{"formula": "orthorhombic Ca3Ti2O7", "sg": "Cmc2_1", "xc": "AMSET without the carriers' screening of phonons (r2SCAN's bands fitted to HSE06's, with spin-orbit coupling)", "p-type carrier mobility at 900 K computed with AMSET [cm2/V·s]": 0.0, "maximum p-type power factor at 900 K from AMSET [μW/(cm K²)]": 1.9, "S (AMSET, p = 10¹⁹ cm⁻³, T = 900 K) [μV/K]": 652, "peak p-type ZT at 900 K with an assumed lattice thermal conductivity": 0.17, "μh (AMSET, 900 K, second-best axis) [cm2/V·s]": 0.0, "1/τ_POP (holes, pure crystal, 900 K) [per ps]": 604.2}